SrZn<sub>2</sub>Ti<sub>2</sub>O<sub>7</sub> in Imm2 was studied in r²SCAN, where its phonon entropy at 50 K equals 17 J/(mol K), its phonon entropy at 100 K equals 62 J/(mol K), its phonon entropy at 200 K equals 161 J/(mol K), its phonon entropy at 298 K equals 245 J/(mol K), its phonon entropy at 600 K equals 426 J/(mol K) and its phonon entropy at 1000 K equals 572 J/(mol K).

schafarzikite-type NiSb<sub>2</sub>O<sub>4</sub> was studied in r2SCAN+U, where its phonon entropy at 50 K equals 16.8 J/(mol K), its phonon entropy at 100 K equals 50.4 J/(mol K), its phonon entropy at 200 K equals 112.7 J/(mol K), its phonon entropy at 298 K equals 163.1 J/(mol K), its phonon entropy at 600 K equals 270.2 J/(mol K) and its phonon entropy at 1000 K equals 355.6 J/(mol K).

RbLiNpCl6 in P-31c was studied in r2SCAN+rVV10, where its phonon entropy at 50 K equals 78.3 J/(mol K), its phonon entropy at 100 K equals 165.6 J/(mol K), its phonon entropy at 200 K equals 290.7 J/(mol K), its phonon entropy at 298 K equals 373.5 J/(mol K), its phonon entropy at 600 K equals 525.6 J/(mol K) and its phonon entropy at 1000 K equals 639.0 J/(mol K).

Within r²SCAN, sodium tetrathiostannate (Na4SnS4) in P-42<sub>1</sub>c is found to have a phonon entropy at 50 K of 31.5 J/(mol K), a phonon entropy at 100 K of 99.9 J/(mol K), a phonon entropy at 200 K of 216.0 J/(mol K), a phonon entropy at 298 K of 297.0 J/(mol K), a phonon entropy at 600 K of 447.3 J/(mol K) and a phonon entropy at 1000 K of 560.7 J/(mol K).

Ge<sub>2</sub>SeS in P2<sub>1</sub>/m was studied in r2SCAN+rVV10, where its phonon entropy at 50 K equals 20.0 J/(mol K), its phonon entropy at 100 K equals 54.4 J/(mol K), its phonon entropy at 200 K equals 108.8 J/(mol K), its phonon entropy at 298 K equals 145.2 J/(mol K), its phonon entropy at 600 K equals 212.8 J/(mol K) and its phonon entropy at 1000 K equals 263.2 J/(mol K).

Ag<sub>2</sub>GaAlTe<sub>4</sub> in I-4 was studied in r2SCAN+rVV10, where its phonon entropy at 50 K equals 71.2 J/(mol K), its phonon entropy at 100 K equals 154.4 J/(mol K), its phonon entropy at 200 K equals 269.6 J/(mol K), its phonon entropy at 298 K equals 344.0 J/(mol K), its phonon entropy at 600 K equals 480.0 J/(mol K) and its phonon entropy at 1000 K equals 581.6 J/(mol K).

Within r2SCAN+rVV10, AgCd<sub>2</sub>InSe<sub>4</sub> in I-42m is found to have a phonon entropy at 50 K of 73.6 J/(mol K), a phonon entropy at 100 K of 156.8 J/(mol K), a phonon entropy at 200 K of 274.4 J/(mol K), a phonon entropy at 298 K of 349.6 J/(mol K), a phonon entropy at 600 K of 486.4 J/(mol K) and a phonon entropy at 1000 K of 587.2 J/(mol K).

YWB<sub>4</sub> in Pbam was studied in r²SCAN, where its phonon entropy at 50 K equals 3.0 J/(mol K), its phonon entropy at 100 K equals 16.2 J/(mol K), its phonon entropy at 200 K equals 50.4 J/(mol K), its phonon entropy at 298 K equals 83.4 J/(mol K), its phonon entropy at 600 K equals 165.6 J/(mol K) and its phonon entropy at 1000 K equals 236.4 J/(mol K).

Within r²SCAN, EuHfS<sub>3</sub> in Pnma is found to have a phonon entropy at 50 K of 22.5 J/(mol K), a phonon entropy at 100 K of 61.5 J/(mol K), a phonon entropy at 200 K of 126.0 J/(mol K), a phonon entropy at 298 K of 170.5 J/(mol K), a phonon entropy at 600 K of 254.0 J/(mol K) and a phonon entropy at 1000 K of 317.0 J/(mol K).

AgSb<sub>5</sub>O<sub>13</sub> in Cmcm was studied in r²SCAN, where its phonon entropy at 50 K equals 32 J/(mol K), its phonon entropy at 100 K equals 101 J/(mol K), its phonon entropy at 200 K equals 243 J/(mol K), its phonon entropy at 298 K equals 369 J/(mol K), its phonon entropy at 600 K equals 646 J/(mol K) and its phonon entropy at 1000 K equals 874 J/(mol K).

Within r²SCAN, KCr<sub>5</sub>S<sub>8</sub> in C2/m is found to have a phonon entropy at 50 K of 25 J/(mol K), a phonon entropy at 100 K of 92 J/(mol K), a phonon entropy at 200 K of 241 J/(mol K), a phonon entropy at 298 K of 357 J/(mol K), a phonon entropy at 600 K of 585 J/(mol K) and a phonon entropy at 1000 K of 760 J/(mol K).

NiGeSbO6 in P-31c was studied in r2SCAN+U, where its phonon entropy at 50 K equals 7.2 J/(mol K), its phonon entropy at 100 K equals 33.3 J/(mol K), its phonon entropy at 200 K equals 96.3 J/(mol K), its phonon entropy at 298 K equals 154.8 J/(mol K), its phonon entropy at 600 K equals 287.1 J/(mol K) and its phonon entropy at 1000 K equals 396.0 J/(mol K).

Within r2SCAN+rVV10, SrCuInSe<sub>3</sub> in P2<sub>1</sub>/m is found to have a phonon entropy at 50 K of 33.6 J/(mol K), a phonon entropy at 100 K of 96.0 J/(mol K), a phonon entropy at 200 K of 185.4 J/(mol K), a phonon entropy at 298 K of 241.8 J/(mol K), a phonon entropy at 600 K of 345.0 J/(mol K) and a phonon entropy at 1000 K of 420.6 J/(mol K).

Within r2SCAN+rVV10, Ba<sub>2</sub>BiFeS<sub>5</sub> in Pnma is found to have a phonon entropy at 50 K of 45.9 J/(mol K), a phonon entropy at 100 K of 122.4 J/(mol K), a phonon entropy at 200 K of 241.2 J/(mol K), a phonon entropy at 298 K of 322.2 J/(mol K), a phonon entropy at 600 K of 473.4 J/(mol K) and a phonon entropy at 1000 K of 586.8 J/(mol K).

SrAl<sub>2</sub>Sb<sub>2</sub>O<sub>7</sub> in R32 was studied in r²SCAN, where its phonon entropy at 50 K equals 28 J/(mol K), its phonon entropy at 100 K equals 80 J/(mol K), its phonon entropy at 200 K equals 178 J/(mol K), its phonon entropy at 298 K equals 257 J/(mol K), its phonon entropy at 600 K equals 432 J/(mol K) and its phonon entropy at 1000 K equals 576 J/(mol K).

Within r²SCAN, pyrochlore neodymium zirconate (Nd2Zr2O7) is found to have a phonon entropy at 50 K of 21 J/(mol K), a phonon entropy at 100 K of 68 J/(mol K), a phonon entropy at 200 K of 165 J/(mol K), a phonon entropy at 298 K of 245 J/(mol K), a phonon entropy at 600 K of 415 J/(mol K) and a phonon entropy at 1000 K of 549 J/(mol K).

Within r2SCAN+U, alpha-manganese tetrafluoride (MnF4) is found to have a phonon entropy at 50 K of 7.5 J/(mol K), a phonon entropy at 100 K of 27.0 J/(mol K), a phonon entropy at 200 K of 68.5 J/(mol K), a phonon entropy at 298 K of 103.5 J/(mol K), a phonon entropy at 600 K of 178.5 J/(mol K) and a phonon entropy at 1000 K of 239.5 J/(mol K).

Ba6Mg11F34 in P-1 was studied in r²SCAN, where its phonon entropy at 50 K equals 92 J/(mol K), its phonon entropy at 100 K equals 321 J/(mol K), its phonon entropy at 200 K equals 816 J/(mol K), its phonon entropy at 298 K equals 1214 J/(mol K), its phonon entropy at 600 K equals 2020 J/(mol K) and its phonon entropy at 1000 K equals 2652 J/(mol K).

Within r²SCAN, MnSc<sub>2</sub>Se<sub>2</sub>S<sub>2</sub> in Cm is found to have a phonon entropy at 50 K of 17.5 J/(mol K), a phonon entropy at 100 K of 66.5 J/(mol K), a phonon entropy at 200 K of 154.7 J/(mol K), a phonon entropy at 298 K of 217.0 J/(mol K), a phonon entropy at 600 K of 333.9 J/(mol K) and a phonon entropy at 1000 K of 422.1 J/(mol K).

Within r²SCAN, La<sub>2</sub>SF<sub>4</sub> in R-3m is found to have a phonon entropy at 50 K of 16.1 J/(mol K), a phonon entropy at 100 K of 57.4 J/(mol K), a phonon entropy at 200 K of 137.9 J/(mol K), a phonon entropy at 298 K of 196.7 J/(mol K), a phonon entropy at 600 K of 312.2 J/(mol K) and a phonon entropy at 1000 K of 399.7 J/(mol K).

ZrTeSe4 in P2/m was studied in r2SCAN+rVV10, where its phonon entropy at 50 K equals 36.6 J/(mol K), its phonon entropy at 100 K equals 96.6 J/(mol K), its phonon entropy at 200 K equals 184.2 J/(mol K), its phonon entropy at 298 K equals 240.6 J/(mol K), its phonon entropy at 600 K equals 343.2 J/(mol K) and its phonon entropy at 1000 K equals 418.8 J/(mol K).

KZnB3O6 in #2 was studied in r²SCAN, where its phonon entropy at 50 K equals 15 J/(mol K), its phonon entropy at 100 K equals 53 J/(mol K), its phonon entropy at 200 K equals 121 J/(mol K), its phonon entropy at 298 K equals 178 J/(mol K), its phonon entropy at 600 K equals 316 J/(mol K) and its phonon entropy at 1000 K equals 439 J/(mol K).

RbNa2BO3 in Pmmn was studied in r²SCAN, where its phonon entropy at 50 K equals 14.7 J/(mol K), its phonon entropy at 100 K equals 49.7 J/(mol K), its phonon entropy at 200 K equals 114.1 J/(mol K), its phonon entropy at 298 K equals 163.1 J/(mol K), its phonon entropy at 600 K equals 264.6 J/(mol K) and its phonon entropy at 1000 K equals 347.9 J/(mol K).

Lu<sub>6</sub>WO<sub>12</sub> in R-3 was studied in r²SCAN, where its phonon entropy at 50 K equals 38 J/(mol K), its phonon entropy at 100 K equals 122 J/(mol K), its phonon entropy at 200 K equals 285 J/(mol K), its phonon entropy at 298 K equals 420 J/(mol K), its phonon entropy at 600 K equals 709 J/(mol K) and its phonon entropy at 1000 K equals 940 J/(mol K).

Mg<sub>2</sub>Mo<sub>3</sub>O<sub>8</sub> in P6<sub>3</sub>mc was studied in r2SCAN+U, where its phonon entropy at 50 K equals 6 J/(mol K), its phonon entropy at 100 K equals 31 J/(mol K), its phonon entropy at 200 K equals 109 J/(mol K), its phonon entropy at 298 K equals 190 J/(mol K), its phonon entropy at 600 K equals 377 J/(mol K) and its phonon entropy at 1000 K equals 533 J/(mol K).

Within r²SCAN, Ba<sub>3</sub>Ho<sub>2</sub>Cu<sub>2</sub>PtO<sub>10</sub> in C2/m is found to have a phonon entropy at 50 K of 40 J/(mol K), a phonon entropy at 100 K of 131 J/(mol K), a phonon entropy at 200 K of 306 J/(mol K), a phonon entropy at 298 K of 445 J/(mol K), a phonon entropy at 600 K of 727 J/(mol K) and a phonon entropy at 1000 K of 949 J/(mol K).

PdPtF<sub>6</sub> in P2<sub>1</sub>/c was studied in r²SCAN, where its phonon entropy at 50 K equals 20.0 J/(mol K), its phonon entropy at 100 K equals 60.0 J/(mol K), its phonon entropy at 200 K equals 137.6 J/(mol K), its phonon entropy at 298 K equals 197.6 J/(mol K), its phonon entropy at 600 K equals 323.2 J/(mol K) and its phonon entropy at 1000 K equals 421.6 J/(mol K).

Tb2Ni2Al in Immm was studied in r²SCAN, where its phonon entropy at 50 K equals 24.0 J/(mol K), its phonon entropy at 100 K equals 71.5 J/(mol K), its phonon entropy at 200 K equals 142.0 J/(mol K), its phonon entropy at 298 K equals 188.5 J/(mol K), its phonon entropy at 600 K equals 273.5 J/(mol K) and its phonon entropy at 1000 K equals 336.5 J/(mol K).

Cs2Sn(NH2)6 in P-3 was studied in r2SCAN+rVV10, where its phonon entropy at 50 K equals 50 J/(mol K), its phonon entropy at 100 K equals 113 J/(mol K), its phonon entropy at 200 K equals 231 J/(mol K), its phonon entropy at 298 K equals 332 J/(mol K), its phonon entropy at 600 K equals 556 J/(mol K) and its phonon entropy at 1000 K equals 754 J/(mol K).

Within r²SCAN, LiCo<sub>5</sub>S<sub>8</sub> in F-43m is found to have a phonon entropy at 50 K of 14 J/(mol K), a phonon entropy at 100 K of 66 J/(mol K), a phonon entropy at 200 K of 200 J/(mol K), a phonon entropy at 298 K of 311 J/(mol K), a phonon entropy at 600 K of 535 J/(mol K) and a phonon entropy at 1000 K of 710 J/(mol K).

DyAg2In in Fm-3m was studied in r²SCAN, where its phonon entropy at 50 K equals 36.4 J/(mol K), its phonon entropy at 100 K equals 86.4 J/(mol K), its phonon entropy at 200 K equals 150.0 J/(mol K), its phonon entropy at 298 K equals 188.4 J/(mol K), its phonon entropy at 600 K equals 257.6 J/(mol K) and its phonon entropy at 1000 K equals 308.4 J/(mol K).

CoPdTeO<sub>6</sub> in P-31c was studied in r2SCAN+U, where its phonon entropy at 50 K equals 7.2 J/(mol K), its phonon entropy at 100 K equals 31.5 J/(mol K), its phonon entropy at 200 K equals 92.7 J/(mol K), its phonon entropy at 298 K equals 149.4 J/(mol K), its phonon entropy at 600 K equals 280.8 J/(mol K) and its phonon entropy at 1000 K equals 388.8 J/(mol K).